CuAlRu₂ in No. 166
functional: PET-OMat-S (machine-learned potential)
unit-cell volume (hexagonal axes): 163.3 Å³
number of formula units Z: 3

Al₂Ga₂Lu in No. 139
functional: r²SCAN
unit cell volume (Z = 2): 183.2 Å³

Pd4GeSi in P4/mmm
functional: LDA
unit-cell volume: 91.89 Å³
number of formula units Z: 1

AlZn₂AgSe₄ in No. 121
functional: LDA
volume of the unit cell (16 atoms): 358.6 Å³

Ir₃Mn in No. 123
functional: HSE
remark: not the ground state
cell volume V (Z = 1): 56.14 Å³

4H-silicon carbide
functional: SCAN
cell volume V: 82.36 Å³
number of formula units Z: 4
volume per atom: 10.30 Å³

GaNi₂Pt in No. 123
functional: r²SCAN
volume of the unit cell: 49.98 Å³
number of formula units Z: 1

Hf2N2Se in P63/mmc
functional: SevenNet-0+D3(BJ) (machine-learned potential)
unit cell volume: 147.6 Å³
number of atoms in the cell: 10

Ga₈N₄P₂SbAs in No. 8
functional: HSE
unit-cell volume (Z = 2): 535.2 Å³

Nb₂TaCN₂ in No. 71
functional: LDA
conventional cell volume: 126.4 Å³
number of formula units Z: 2

CoPtNi2Al4 in I4mm
functional: PET-OMat-S (machine-learned potential)
conventional cell volume (16 atoms): 202.9 Å³
volume per atom: 12.68 Å³

AlInP₂ in No. 160
functional: GFN1-xTB (tight binding)
unit cell volume (hexagonal axes): 1149 Å³
number of formula units Z: 12
volume per atom: 23.94 Å³

CdMgS₂ in No. 115
functional: r²SCAN
cell volume V: 95.56 Å³
number of formula units Z: 1

TaNbPt4 in P-3m1
functional: HSE
unit cell volume: 195.9 Å³
number of formula units Z: 2
volume per atom: 16.32 Å³

La₄O₄SSe in No. 10
functional: GGA-PBE
unit cell volume: 206.3 Å³
number of formula units Z: 1

Hg2PoTe in Cmmm
functional: r²SCAN+rVV10
cell volume V: 614.7 Å³
number of formula units Z: 4

Al₂Mg₂O₅ in No. 63
functional: r²SCAN
volume of the conventional unit cell: 1346 Å³
number of atoms in the cell: 144
volume per atom: 9.350 Å³

BaO2 in Immm
functional: HSE
conventional cell volume: 109.7 Å³
number of atoms in the cell: 6

TiWZr₂Si₄ in No. 6
functional: SevenNet-l3i5 (machine-learned potential)
cell volume V (8 atoms): 128.6 Å³
volume per atom: 16.07 Å³

BaCuO2 in Cmcm
functional: r²SCAN
volume of the unit cell: 259.1 Å³
number of atoms in the cell: 16

manganese(III) fluoride in No. 221
functional: MS1
conventional cell volume (Z = 1): 56.28 Å³
volume per atom: 14.07 Å³

Ni₂LaSi₂ in No. 139
functional: r²SCAN
conventional cell volume: 162.5 Å³
number of atoms in the cell: 10

Sr4Ag2Zn in R-3m
functional: r²SCAN
unit cell volume (hexagonal axes, Z = 3): 708.3 Å³

Ag₂Ta in No. 191
functional: HSE
unit cell volume: 51.53 Å³
number of atoms in the cell: 3